First-principles data

[r2SCAN meta-GGA] NiBaSbH₂ (space group #194): ε1 at 633 nm = 1.0, imaginary part of the dielectric function at 633 nm = 8.4
[r2SCAN meta-GGA] RhFe₄V (space group #216): ε1 at 633 nm = -1.2, imaginary part of the dielectric function at 633 nm = 27
[r2SCAN+U] CrO2 (space group C2/m): minimum Cr–O interatomic distance = 1.86 Å
[r2SCAN meta-GGA] AuPd₂SrGe (space group #129): ωp = 4.10 eV, r.m.s. Fermi speed = 5.90 ×10⁵ m/s, ρ0λ product = 18.4 ×10⁻¹⁶ Ω m², lowest plasma frequency ωp = 3.72 eV, largest principal plasma frequency = 4.77 eV, ρ × λ (best axis) = 13.2 ×10⁻¹⁶ Ω m²
[r2SCAN meta-GGA] ordered inverse spinel TiMg₂O₄: max. EO coefficient rij = 0.34 pm/V, maximum electro-optic figure of merit n³r = 2.50 pm/V, max. EO figure of merit n³r/εr (εr parallel to the field) = 0.19 pm/V
[r2SCAN+rVV10] ZnCsP (space group #64): modulus of elasticity in shear = 17 GPa, Young's modulus of elasticity = 44 GPa
[r2SCAN meta-GGA] TiMnCu₂S₄ (space group #121): enthalpy of formation = -0.95 eV/atom
[r2SCAN meta-GGA] SnCdLu (space group #139): interband part of Im ε(ω) at a photon energy of 3 eV = 18, interband part of Im ε(ω) at a photon energy of 5 eV = 7.2
[r2SCAN meta-GGA] Sn₄Ag₄Sc₃ (space group #71): interband part of Im ε(ω) at a photon energy of 3 eV = 15, interband part of Im ε(ω) at a photon energy of 5 eV = 7.1
[r2SCAN meta-GGA] GaCu₄La (space group #65): CIELAB lightness = 79, redness (a*) = 10, CIELAB b* = 9, metric chroma C*ab = 13
[rVV10] Ni₂LaSi (space group #166): DOS within ~0.2 eV of EF = 0.711 states/eV per atom, Fermi-surface average of vF = 4.180 10⁵ m/s
[r2SCAN+SOC] BaS3 (space group P21212) (remark: The undoped crystal's own electrons and holes change the coefficient by 10 μV/K or more up to 10¹⁸ per cm³ at 900 K, and the second set's often at heavier doping and lower temperature too. Those values hang on the gap, and on giving electrons and holes the same relaxation time. r2SCAN usually makes a gap too narrow. HSE06 gives these bands a gap of 1.98 eV): intrinsic thermopower at 900 K = -566 μV K⁻¹
[r2SCAN+SOC] Nb₂O₃ (space group #148), conduction-band electrons (remark: The undoped crystal's own electrons and holes change the coefficient by 10 μV/K or more up to 10¹⁹ per cm³ at 300 K, up to 10²¹ at 600 K and up to 10²¹ at 900 K, and the second set's often at heavier doping and lower temperature too. Those values, of which some even have their sign reversed, hang on the gap, and on giving electrons and holes the same relaxation time. r2SCAN usually makes a gap too narrow. HSE06 gives these bands a gap of 0.49 eV; The electrons are so heavy that they may hop rather than move in bands, which the calculation assumes): thermoelectric power at 900 K and a carrier density of 1e+18 cm⁻³ = 133 μV K⁻¹, thermoelectric power at 900 K and a carrier density of 1e+19 cm⁻³ = 131 μV K⁻¹, thermoelectric power at 900 K and a carrier density of 1e+20 cm⁻³ = 110 μV K⁻¹, thermoelectric power at 900 K and a carrier density of 1e+21 cm⁻³ = -146 μV K⁻¹
[r2SCAN+rVV10] tetragonal InPS₄(100) covered by C15 PrMg₂(100) (remark: this method failed a lab check: work of separation): work of separation per unit area = 1.90 J m⁻²
[r2SCAN+rVV10] SrGe2As2 (space group R-3m): ε1 at 633 nm = 19, imaginary part of the dielectric function at 633 nm = 15
[r2SCAN+rVV10] ordered Rb₀.₅K₀.₅Se (space group #189): distance to the convex hull = 22 meV per atom, energy of cohesion = 2.88 eV/atom, theoretical density = 3.25 g/cm3
[r2SCAN meta-GGA] PaMg₅N₅ (space group #12): electron effective mass along b = 0.22 m0, electron mass in a direction 7° away from the perpendicular to the b–c plane = 0.27 m0, me* (7° from [001]) = 0.31 m0
[HSE06 hybrid DFT] ordered Cd₀.₅Mg₀.₅S₀.₅Te₀.₅ (space group #25), -1.5% (100) biaxial strain: calculated minimum direct energy gap = 1.810 eV
[HSE06 hybrid DFT] B₂BiAs (space group #115): calculated band gap Eg = 0.85 eV
[r2SCAN meta-GGA] ordered Ga₀.₆₂₅In₀.₃₇₅Sb (space group #156): V/N = 31.2 Å³ per atom
[HSE06 hybrid DFT] Ga4AsP3 (space group I-42m): calculated band gap Eg = 2.08 eV [observed: GaP0.75As0.25 (alloy, F-43m): band gap 2.12 eV (300 K, indirect, single-crystal epitaxial film, optical measurement)]
[r2SCAN with the gap of HSE06, with independent particles] NbGaO₄ (space group #12): film extinction coefficient at 193 nm = 0.97, film n at 193 nm = 2.81
[r2SCAN meta-GGA] Ni₄Pd₂Pt (space group #160), spin polarization neglected (remark: doubtful: it includes the strain energy of another functional's geometry): ΔE relative to the ferromagnetic (FM) start = 192.9 meV per Ni atom
[r2SCAN+rVV10 shifted to the HSE06 gap] CoHoCsSe₃ (space group #63): zero-frequency electronic refractive index = 2.32, ε∞ = 5.37, RI at 589 nm = 2.56, long-wavelength refractive-index anisotropy = 0.259, optical anisotropy Δn (589 nm) = 0.478, direct absorption onset at α = 1 μm⁻¹ = 2.30 eV
[r2SCAN meta-GGA] Co₁₃Fe₂ (space group #2), (120) surface plane, top layer Co13Fe2, then Co13Fe2: scalar surface stress ½ Tr f (positive if tensile) = 2.8 N/m
[r2SCAN with HSE06 band edges] BiAgCa₂S₄ (space group #42), Sr substituting for Ag, in the growth limit that most favours this defect: energy of formation for net charge +1 with the electron chemical potential at the VBM = -0.54 eV, energy of formation for net charge 0 with the electron chemical potential at the VBM = 0.76 eV
[r2SCAN meta-GGA] PtMg₂Y (space group #63): interband part of Im ε(ω) at a photon energy of 0.5 eV = 79, interband part of Im ε(ω) at a photon energy of 0.75 eV = 51, interband part of Im ε(ω) at a photon energy of 1 eV = 33, interband part of Im ε(ω) at a photon energy of 1.25 eV = 23, interband part of Im ε(ω) at a photon energy of 1.5 eV = 21, interband part of Im ε(ω) at a photon energy of 2 eV = 17
[WC] GaNiZr₄ (space group #124), P = 6 GPa: DOS within ~0.4 eV of EF = 1.201 states/eV per atom
[r2SCAN meta-GGA] Zn₂Sc₃La (space group #123) (remark: With all its spins parallel, the crystal lies 16 meV per spin above this order in r2SCAN, which is far less than in the model. So its spins don't follow the model, and none of these values can be relied on): AFM ordering temperature (TN) = 193 K, magnetic transition temperature (MFA) = 245 K, Curie–Weiss temperature = -82 K, energy width of the spin-wave spectrum = 358 meV, highest magnon speed = 92 km/s
[r2SCAN meta-GGA] Ir₃Cr (space group #221), +0.75% (110) biaxial strain: DOS within ~0.2 eV of EF = 0.673 states/eV per atom, Fermi-surface average of vF = 5.894 10⁵ m/s, DOS spin polarization near EF = 40.97 %, max. atomic spin moment ms = 2.452 Bohr magnetons, strain energy = 3.420 meV per atom, mean biaxial stress (tension positive) = 5.198 GPa
[r2SCAN meta-GGA] GdRu2P2 (space group I4/mmm), (001) surface, ending in Gd over P: work function φ = 2.84 eV
[r2SCAN+rVV10] Pa₂TlRb₃Se₆ (space group #12): distance to the convex hull = 22 meV per atom, energy of cohesion = 4.37 eV/atom, theoretical density = 5.86 g/cm3, formation enthalpy with spin-orbit coupling = -1.461 eV/atom